Simulation summary

Mn₂SSe [P3m1] by PBE (remark: not the ground state) -> conventional cell volume 98.29 Å³, number of atoms in the cell 4
BaCoTeO₆ [P312] by r2SCAN+U -> conventional cell volume (9 atoms) 129.6 Å³